## Fe₁₁O₁₆ in Cc, No. 9
r²SCAN+U results
remark: not an altermagnet
spin polarisation of a current along its best direction: 0.00 %
largest altermagnetic splitting: 0.00 eV
mean altermagnetic splitting: 0.000 eV

## ZrVF6 in Fm-3m
r²SCAN+U results
remark: not an altermagnet
spin polarisation of a current along its best direction: 0.00 %
largest altermagnetic splitting: 0.00 eV
mean altermagnetic splitting: 0.000 eV